Calculated properties

formula, space group, method, result
Mg6ZnGa, Amm2, r2SCAN, volume of the unit cell (16 atoms) 322.6 Å³
cubic In4SbAs3, P-43m, r²SCAN+rVV10, volume of the unit cell 237.8 Å³; number of formula units Z 1
Mg4InFeO7, P63/mmc, PBE+U, volume of the unit cell 320.1 Å³; number of atoms in the cell 26
orthorhombic Hg2Mg5SeTe6, Imm2, r2SCAN, volume of the unit cell 925.7 Å³; number of atoms in the cell 28
HfRh3, Pm-3m, PET-OMAD-S (machine-learned potential), volume of the unit cell 58.87 Å³; number of atoms in the cell 4
cubic red copper oxide, Fm-3m, optB88-vdW, volume of the unit cell (Z = 4) 137.0 Å³; volume per atom 11.42 Å³
monoclinic NiP2S4, C2/m, PBE, volume of the unit cell (14 atoms) 261.6 Å³
monoclinic Ga5In2Sb4As3, Cm, HSE06, volume of the unit cell (Z = 2) 779.8 Å³; volume per atom 27.85 Å³
As4OS4, C2/c, r²SCAN+rVV10, volume of the unit cell 883.4 Å³; number of formula units Z 4
rhombohedral Sr3LiSbO6, R-3c, MACE-MPA-0 (machine-learned potential), volume of the unit cell (hexagonal axes) 961.8 Å³; number of atoms in the cell 66; volume per atom 14.57 Å³
rhombohedral CuLuO2, R-3m, r²SCANh, "volume of the unit cell (hexagonal axes, 12 atoms) 173.4 Å³; volume per atom 14.45 Å³"
monoclinic TaMgBiCaO6, P2_1, r2SCAN, volume of the unit cell 244.0 Å³; number of atoms in the cell 20; volume per atom 12.20 Å³
NaBi3O4Br2, Amm2, HSE06, volume of the unit cell (20 atoms) 394.5 Å³
trigonal dizirconium carbide, P-3m1, LDA, volume of the unit cell (3 atoms) 49.21 Å³
tetragonal Pb2ZrBaO6, P4mm, optPBE-vdW, volume of the unit cell (Z = 1) 158.0 Å³; volume per atom 15.80 Å³
tetragonal AlZr4, I4/m, PET-OMAD-S (machine-learned potential), volume of the unit cell 208.9 Å³; number of formula units Z 2